- Y5Ru2Ge (I4/mcm, tetragonal): r2SCAN unit cell volume (Z = 4) 778.2 Å³, volume per atom 24.32 Å³
- Ba2SrIn2AsP3 (Cm): HSE06 unit cell volume 516.8 Å³, number of formula units Z 2
- CoPd (Pm-3m, cubic): PBE unit cell volume 27.01 Å³, number of atoms in the cell 2, volume per atom 13.50 Å³
- MgCrB4 (Pbam, orthorhombic): r2SCAN unit cell volume (24 atoms) 216.2 Å³
- InGa2Al2As5 (R3m, rhombohedral): PET-MAD-S 1.6 (machine-learned potential) unit cell volume (hexagonal axes) 718.4 Å³, number of formula units Z 3, volume per atom 23.95 Å³
- In3AlGaN5 (Cm): PET-OMAD-S (machine-learned potential) unit cell volume 270.2 Å³, number of atoms in the cell 20
- Na3SH (Pm-3m, cubic): r2SCAN unit cell volume (Z = 1) 83.56 Å³, volume per atom 16.71 Å³
- InTiSbO6 (P312, trigonal): r2SCAN unit cell volume (Z = 1) 105.1 Å³, volume per atom 11.68 Å³
- Al8N4AsP3 (Cm, monoclinic): PBEsol unit cell volume 472.1 Å³, number of formula units Z 2, volume per atom 14.75 Å³
- hafnium silicon telluride (P4/nmm, tetragonal): PBE+D3(BJ) unit cell volume (Z = 2) 124.5 Å³
- BaLa2Cu (P4mm, tetragonal): AM05 unit cell volume 129.8 Å³, number of atoms in the cell 4
- NiFe2SbO6 (P1): r²SCAN+U unit cell volume (10 atoms) 107.3 Å³, volume per atom 10.73 Å³
- Rb2TlI3 (Immm): r2SCAN unit cell volume 579.2 Å³, number of atoms in the cell 12
- marcasite-type osmium diphosphide: OFR2 unit cell volume (Z = 2) 88.26 Å³
- ordered Zr0.75Ti0.25Se2 (P-43m, cubic): LDA unit cell volume (12 atoms) 266.7 Å³, volume per atom 22.23 Å³
- MnCo (Pm-3m, cubic): SCAN unit cell volume 22.81 Å³, number of atoms in the cell 2
- Sc2SbS (R-3m): SOGGA unit cell volume (hexagonal axes, Z = 3) 243.2 Å³
- SnGe3Si4 (I-42m, tetragonal): HSE06 unit cell volume 363.4 Å³, number of formula units Z 2
- ordered Sc0.75In0.25N (Pm-3m, cubic): LAK unit cell volume (8 atoms) 96.27 Å³
- NbTaC2 (P4/mmm): WC unit cell volume (4 atoms) 44.18 Å³, volume per atom 11.05 Å³
- CoAuCu2Sn4 (P3m1, trigonal): r2SCAN unit cell volume (8 atoms) 152.0 Å³
- AgAl7 (P4/mmm, tetragonal): HSEsol unit cell volume (8 atoms) 129.6 Å³, volume per atom 16.20 Å³
- Li2NiO2F (C2/m): r²SCAN+U unit cell volume (Z = 4) 198.0 Å³
- Li3Pt4H12 (Im-3m, cubic): r2SCAN unit cell volume (Z = 2) 336.7 Å³